Calculations on BiCuPdSe3 (P212121) with r2SCAN meta-GGA yield a unit cell volume of 554.6 Å³ and a number of formula units Z of 4.
Calculations on Au4 Be2 F3 H3 O8 (P2_1/m) with r2SCAN+rVV10 yield a cell volume (40 atoms) of 429.2 Å³ and a volume per atom of 10.73 Å³.